Computed values

BiThGeTaO8 (space group I-4) by r2SCAN meta-GGA -> mass per unit volume 8.72 g/cm^3, E_compound − E_competing phases 39 meV atom⁻¹, energy of cohesion 6.25 eV per atom
BiF3 (bismuth trifluoride) (space group Pm-3m) by r2SCAN meta-GGA -> mass per unit volume 4.76 g/cm^3, energy of cohesion 3.73 eV per atom; vs observed: BiF3 (phase not stated): density 8.25 g/cm³ (293 K), cohesive energy 3.47 eV per atom (heats of formation)
NaPt2Al (space group I4/mmm) by r2SCAN meta-GGA -> mass per unit volume 12.22 g/cm^3, energy of cohesion 4.59 eV per atom, D(E_F) 0.196 per eV per atom
Pb3S2I2 (space group R-3m) by rev-vdW-DF2 -> mass per unit volume 6.85 g/cm^3, E_compound − E_competing phases 13 meV atom⁻¹
NiPdH2 (space group P4/mmm) by r2SCAN meta-GGA -> mass per unit volume 9.20 g/cm^3, E_compound − E_competing phases 98 meV atom⁻¹, energy of cohesion 3.32 eV per atom, D(E_F) 0.33 per eV per atom
ThNi3Pt2 (space group Cmmm) by r2SCAN meta-GGA -> mass per unit volume 14.19 g/cm^3, E_compound − E_competing phases -13 meV atom⁻¹, energy of cohesion 5.89 eV per atom, D(E_F) 0.70 per eV per atom
fcc erbium dihydride by r2SCAN meta-GGA -> mass per unit volume 8.49 g/cm^3, E_compound − E_competing phases -27 meV atom⁻¹, D(E_F) 0.20 per eV per atom; vs observed: density 8.36 g/cm³ (fluorite)
Ta3Pt (space group Pm-3n) by r2SCAN meta-GGA -> mass per unit volume 17.80 g/cm^3, energy of cohesion 7.85 eV per atom, D(E_F) 1.23 per eV per atom
Zr4TcB2As (space group Amm2) by r2SCAN meta-GGA -> mass per unit volume 7.37 g/cm^3, E_compound − E_competing phases 163 meV atom⁻¹, energy of cohesion 6.27 eV per atom, D(E_F) 0.27 per eV per atom
BaPdSn3 (space group I4mm) by DFT (PBE) -> mass per unit volume 7.14 g/cm^3, E_compound − E_competing phases -68 meV atom⁻¹, energy of cohesion 3.67 eV per atom, D(E_F) 0.38 per eV per atom
Li4CuCl5 (space group I4/m) by r2SCAN+rVV10 -> mass per unit volume 2.73 g/cm^3, E_compound − E_competing phases 41 meV atom⁻¹, energy of cohesion 3.50 eV per atom
Ni3Se2S (space group Cmcm) by r2SCAN meta-GGA -> mass per unit volume 6.56 g/cm^3, E_compound − E_competing phases 12 meV atom⁻¹, energy of cohesion 4.04 eV per atom
LiAg2PS4 (space group I-42m) by r2SCAN meta-GGA -> mass per unit volume 3.72 g/cm^3, energy of cohesion 3.33 eV per atom
orthorhombic perovskite KHgF3 by r2SCAN meta-GGA -> mass per unit volume 5.73 g/cm^3, energy of cohesion 2.96 eV per atom
rock-salt tantalum carbide by r2SCAN meta-GGA -> mass per unit volume 14.43 g/cm^3, energy of cohesion 8.47 eV per atom, D(E_F) 0.299 per eV per atom; vs observed: density 14.48 g/cm³ (theoretical density), cohesive energy 1635 kJ/mol (B1)
alpha-platinum dioxide (space group P-3m1) by r2SCAN+rVV10 -> mass per unit volume 11.10 g/cm^3, energy of cohesion 4.54 eV per atom; vs observed: density 10.2 g/cm³